DFT results

ordered Rb0.5K0.5Ni2CoO6 (space group #12) / r²SCAN+U / unit cell volume (40 atoms) 526.8 Å³
Tl2HfCl4Br2 (space group #12) / DFT (r2SCAN) / cell volume (18 atoms) 536.9 Å³ / volume per atom 29.83 Å³
Ti5CN4 (space group #166) / DFT (LDA) / cell volume V (hexagonal axes, 30 atoms) 276.8 Å³
TaSiC2 (space group #31) / DFT (r2SCAN) / unit cell volume (8 atoms) 97.16 Å³
Ba2Br3Cl (space group #115) / r²SCAN+rVV10 / cell volume 217.4 Å³ / number of formula units Z 1 / volume per atom 36.24 Å³
chalcopyrite BeGeP2 / optB86b-vdW / cell volume (Z = 4) 280.5 Å³ / volume per atom 17.53 Å³
MoRuNi2 (space group I-4m2) / DFT (r2SCAN) / unit cell volume 99.99 Å³ / number of formula units Z 2 / volume per atom 12.50 Å³
ordered Cd0.5Hg0.25Zn0.25S (space group #156) / hybrid DFT (HSE06) / volume of the conventional unit cell 193.5 Å³ / number of atoms in the cell 8 / volume per atom 24.18 Å³
Ca2P (space group #141) / GAM / volume of the unit cell 404.8 Å³ / number of atoms in the cell 12
MgCd3S2Te2 (space group Pm) / DFT-PBEsol / cell volume V 229.5 Å³ / number of formula units Z 1
Cs2CuMnCl6 (space group #139) / r²SCAN+rVV10 / volume of the conventional unit cell (20 atoms) 495.7 Å³
α-manganese sulfate / revTPSS / cell volume V (Z = 4) 294.2 Å³ / volume per atom 12.26 Å³